Simulation summary

At the HSE06 level, a nitrogen-for-oxygen substitution in O-Y glass (40 at.% Y, balance O) (average over sites) (remark: this method missed its lab check; a learned potential made the glass) shows a vertical level above valence band (charge 0 to +1) of 0.22 eV, a vertical level below conduction band (charge 0 to +1) of 4.97 eV, a vertical level above valence band (charge 0 to -1) of 3.40 eV, a vertical level below conduction band (charge 0 to -1) of 1.80 eV, a vertical level above valence band (charge -1 to 0) of 0.95 eV and a vertical level below conduction band (charge -1 to 0) of 4.24 eV. According to HSE06, interstitial boron in SiN glass (atomic ratio Si:N = 42.9:57.1) (average over sites) (remark: this method missed its lab check in oxides; a learned potential made the glass) has a vertical level above valence band (charge +2 to +1) of 2.60 eV and a vertical level below conduction band (charge +2 to +1) of 1.56 eV.